Computed values

Formula & Space group & Theory & Result \\
\hline
NaCoIn$_5$ & No. 123 & r²SCAN & net moment 0.52 μB/formula unit \\
Ga$_5$Al$_4$SbAs$_6$P$_2$ & No. 44 & HSE & total spin moment per formula unit 0.00 μB \\
BaMgPF & No. 129 & r²SCAN & net magnetic moment 0.00 μB/formula unit \\
Y$_3$C$_2$ & No. 70 & GGA-PBEsol & magnetic moment 0.97 μB per formula unit \\